DFT results

When Sb(N3)3 in R-3, #148 is calculated with the study of doping limits (r2SCAN+rVV10, against HSE06's band edges), the p-type doping limit relative to the valence band maximum is 2.96 eV and the larger of the n-type and p-type doping limits is 2.96 eV.